DFT results

compound & space group & case & theory & remark & result \\
\hline
amorphous zirconium-aluminum-oxygen (18.2 at.% Zr, 18.2 at.% Al and 63.6 at.% O) & - & vanadium on the zirconium site & HSE06 hybrid DFT & this method failed its lab check; a learned potential made the glass & standard deviation over sites of the transition level above valence band (+1/0) 0.26 eV; standard deviation over sites of the transition level above valence band (0/-1) 0.40 eV; standard deviation over sites of the transition level above valence band (-1/-2) 0.26 eV \\
HgPuO4 & P21/c & - & r2SCAN shifted to the HSE06 gap & - & calculated onset above band gap 0.23 eV; onset of direct absorption at 10 per μm 3.60 eV; direct absorption at 589 nm 0.00 per μm; efficiency of an ideal solar cell 0.5 μm thick by direct absorption 9.4 % \\
tetragonal BaNb$_4$O$_6$ (001)/hexagonal Si$_3$N$_4$ (10$\bar{1}$0) interface & - & - & r2SCAN+rVV10 & this method failed a lab check: work of separation & work of separation 2.13 J/m² \\
CaTaSbO6 & P-31c & - & r2SCAN shifted to the HSE06 gap & - & onset of direct absorption at 1 per μm 5.24 eV; calculated onset above band gap 0.36 eV; onset of direct absorption at 10 per μm 5.60 eV; direct absorption at 589 nm 0.00 per μm; efficiency of an ideal solar cell 0.5 μm thick by direct absorption 0.0 % \\
MgCdPu$_2$O$_8$ & Cmmm & - & r2SCAN meta-GGA & - & nearest neighbours (Pu–O) 1.90 Å; nearest neighbours (Mg–O) 2.09 Å; nearest neighbours (Cd–O) 2.16 Å \\
MnSnI$_4$ & C2/m & - & r2SCAN+U+rVV10 & - & exfoliation energy 12.2 meV/Å² \\
V$_3$Rh$_7$ & C2/m & - & r2SCAN meta-GGA & - & colour CIELAB (L*) 88; colour CIELAB (a*) 0.00; colour CIELAB (b*) -1; colour CIELAB (C*) 1 \\
AlB2-type zirconium diboride & - & bromine on the boron site, site fraction 1/16 & vdW-DF-cx & - & density of states within about 0.4 eV of the Fermi level 0.225 states/eV per atom \\
Ga$_4$SnSb$_2$Se & I$\bar{4}$2m & - & vdW-DF-cx & - & volume 27.9 Å³ per atom \\
Pt$_9$Ga$_3$B$_4$ & P$\bar{6}$2c & neutral vacant gallium site, in the gallium-rich limit & r2SCAN meta-GGA & - & defect formation energy 1.73 eV \\
Mg$_6$Se$_5$S & C2/m & - & r2SCAN meta-GGA & - & energy above hull 16 meV/atom; cohesive energy 3.65 eV/atom; density 3.96 g/cm³ \\
MAX-phase Zr$_2$InN & - & - & r2SCAN+SOC & - & volume 17.5 Å³ per atom \\